{"formula": "InLuO3", "sg": "#11", "xc": "DFT (r2SCAN)", "unit cell volume [Å³]": 151.4, "number of formula units Z": 2}
{"formula": "CuCaO2", "sg": "#123", "xc": "DFT-PBE", "unit cell volume [Å³]": 49.00, "number of formula units Z": 1, "volume per atom [Å³]": 12.25}
{"formula": "AlAg7", "sg": "#123", "xc": "DFT (r2SCAN)", "unit cell volume (8 atoms) [Å³]": 135.9}
{"formula": "CdMgS2", "sg": "#115", "xc": "LAK", "unit cell volume [Å³]": 98.21, "number of formula units Z": 1}
{"formula": "PbPt6Sb", "sg": "#123", "xc": "DFT-PBE", "unit cell volume (8 atoms) [Å³]": 138.3}
{"formula": "omega-phase Ti", "xc": "DFT-PBE", "unit cell volume [Å³]": 51.45, "number of atoms in the cell": 3, "volume per atom [Å³]": 17.15}
{"formula": "Bi2Y", "sg": "#63", "xc": "DFT (r2SCAN)", "unit cell volume (Z = 4) [Å³]": 357.1, "volume per atom [Å³]": 29.76}
{"formula": "CaIn2O4", "sg": "Fd-3m", "xc": "hybrid DFT (HSE06)", "unit cell volume [Å³]": 799.9, "number of atoms in the cell": 56, "volume per atom [Å³]": 14.28}
{"formula": "HgCdTe2", "sg": "#115", "xc": "PET-OMAD-S (machine-learned potential)", "unit cell volume [Å³]": 137.8, "number of formula units Z": 1}
{"formula": "Mn3Ta", "sg": "#156", "xc": "DFT (r2SCAN)", "unit cell volume (12 atoms) [Å³]": 168.4, "volume per atom [Å³]": 14.03}
{"formula": "MgAuIn", "sg": "P-62m", "xc": "DFT (r2SCAN)", "unit cell volume (Z = 3) [Å³]": 183.7, "volume per atom [Å³]": 20.41}
{"formula": "Suzuki-type CoLi6Cl8", "xc": "MACE-MPA-0 (machine-learned potential)", "unit cell volume [Å³]": 1109, "number of formula units Z": 4}
{"formula": "ZrCu", "sg": "#221", "xc": "DFT-PBE", "unit cell volume (2 atoms) [Å³]": 35.01}
{"formula": "AgCa2N", "sg": "#63", "xc": "PET-MAD-S 1.6 (machine-learned potential)", "unit cell volume [Å³]": 326.8, "number of formula units Z": 4}
{"formula": "SnMgLi2", "sg": "#216", "xc": "DFT (r2SCAN)", "unit cell volume (16 atoms) [Å³]": 310.4}
{"formula": "Ba4NaB3P6", "sg": "#229", "xc": "DFT (r2SCAN)", "unit cell volume (28 atoms) [Å³]": 809.5, "volume per atom [Å³]": 28.91}